Formula & Method & Remark & Volume change on forming from the elements [%] & Heat of formation [eV/atom] & Energy above competing phases [eV/atom] \\
\hline
NiIn with Cu on 4 of 12 Ni sites and Zn on 5 of 12 In sites & r2SCAN & it fails the test of stability & -0.331 & -0.140 & 0.054 \\